| crystal | theory | unit-cell volume (Z = 2) [Å³] |
|---|---|---|
| A15 V3Si | r2SCAN0 | 100.3 |